Calculated properties

rutile WO2 by AM05 -> volume of the unit cell 65.94 Å³, number of atoms in the cell 6
tetragonal Co2MgAl (space group I4/mmm, No. 139) by MS0 -> conventional cell volume 96.85 Å³, number of formula units Z 2
tetragonal Pb4MgS3Se2 (space group I4mm, No. 107) by r²SCAN -> conventional cell volume (Z = 2) 527.1 Å³
tetragonal Li5Cu10Al2Si3 (space group I4/mmm, No. 139) by r²SCAN -> unit cell volume (Z = 2) 475.6 Å³
monoclinic Rb2Ga2Se3 (space group C2/m, No. 12) by r2SCAN+rVV10 -> cell volume (28 atoms) 824.6 Å³
orthorhombic SrZn2O3 (space group Pmn21, No. 31) by HSE06 -> conventional cell volume (12 atoms) 166.7 Å³, volume per atom 13.89 Å³
Au2ZrAl (space group Fm-3m) by r²SCAN -> cell volume 288.8 Å³, number of formula units Z 4
Ta3SnC2S2 (space group R-3m) by r²SCAN -> cell volume (hexagonal axes, 24 atoms) 373.4 Å³